Calculated properties

At the N12 level, GaAl2B2As5 (R3m) shows a volume of the unit cell (hexagonal axes, 30 atoms) of 561.9 Å³. At the PBE+D3(BJ) level, ordered WVS2.5Te1.5 (Cm, monoclinic) shows a unit cell volume of 463.5 Å³ and a number of atoms in the cell of 24. According to CHGNet 0.3.0 (machine-learned potential), L12 Pt3Zn has a unit cell volume (Z = 1) of 60.86 Å³. At the LDA level, rock salt VC (Fm-3m, cubic) shows a unit-cell volume (8 atoms) of 68.57 Å³. According to r2SCAN, manganese iron boride (MnFe2B4) (Immm, orthorhombic) has a volume of the unit cell (Z = 2) of 111.0 Å³. According to HSE06, CuAlTeSe (Cc) has a volume of the unit cell of 394.9 Å³ and a number of atoms in the cell of 16. At the r2SCAN+rVV10 level, cesium silver fluoride (CsAgF3) (I4/mcm, tetragonal) shows a unit cell volume of 347.8 Å³, a number of atoms in the cell of 20 and a volume per atom of 17.39 Å³. According to vdW-DF2, fluorite CaF2 has a volume of the conventional unit cell of 170.3 Å³ and a number of atoms in the cell of 12. At the SCAN level, CsCl-type IrAl shows a cell volume V of 25.98 Å³ and a number of atoms in the cell of 2. At the PET-OMat-S (machine-learned potential) level, cesium nickel oxide (Cs2NiO2) (I4/mmm, tetragonal) shows a unit cell volume of 272.4 Å³, a number of formula units Z of 2 and a volume per atom of 27.24 Å³. At the r2SCAN+rVV10 level, iron tantalum selenide (FeTaSe3) (Cmc2_1, orthorhombic) shows a unit cell volume of 434.0 Å³ and a number of atoms in the cell of 20. At the PBEsol level, LiZrTiTaC2S2 (R3m, rhombohedral) shows a volume of the conventional unit cell (hexagonal axes) of 317.8 Å³ and a number of formula units Z of 3.